r2SCAN with spin–orbit coupling predicts that monoclinic V2Cr2C3 [C2/m] has a MAE density of 0.17 MJ/m³ and a magnetocrystalline energy of 0.037 meV per magnetic atom.
r²SCAN predicts that the (20-1) surface of KTi5Se8 [C2/m] (ending in half a plane of K over Se) has a mean in-plane tensile surface stress of 0.1 N/m.
r2SCAN+U and HSE06 predicts that CrTiMoO6 [P42nm] (remark: signs depend on the cell's orientation) has a piezoelectric strain coefficient d15 of 6.1 pC/N, a piezoelectric strain coefficient d31 of -0.2 pC/N and a piezoelectric strain coefficient d33 of 3.6 pC/N.
r2SCAN+rVV10 predicts that a neutral As-site vacancy in orthorhombic LaAsTe [Pnma] (under arsenic-rich conditions) has an unrelaxed formation energy E_f of 1.87 eV and a change in total magnetization of 0.9 μ_B.
r2SCAN+rVV10 with HSE06 band edges gives tetragonal Pr2O2Te(101) grown on monoclinic HfSe3(101) (remark: 4f levels left out) a valence band offset (Pr2O2Te relative to HfSe3) of -0.10 eV and a conduction band offset (Pr2O2Te relative to HfSe3) of 1.32 eV.
WC gives InSnF5 [Immm] (+1.5% biaxial strain in the (001) plane) a computed minimum direct energy gap of 3.030 eV.
r²SCAN predicts that monoclinic Ni2Pt(001) surface [C2/m] (top layer Ni, then Pt) has an electron work function of 4.70 eV.
optB88-vdW predicts that La substituting for Y in Y2RuAgC [P4/mmm] (1 in 12) (remark: doubtful: it includes the strain energy of another functional's geometry) has a substitution energy of 0.61 eV.